Calculated properties

arsenic(V) fluoride (R32, no. 155) by diffusion Monte Carlo on cohesion (with LDA's fixed nodes) => cohesive energy by diffusion Monte Carlo 3.52 eV per atom
Sc2Zr4O8Se2S (P-3m1) by diffusion Monte Carlo on cohesion (with LDA's fixed nodes) => cohesive energy by diffusion Monte Carlo 6.85 eV per atom